We ran MACE-MPA-0 (machine-learned potential) on CaGa2As2O7 in R32 and found that its unit cell volume (hexagonal axes) is 577.7 Å³ and its number of atoms in the cell is 36.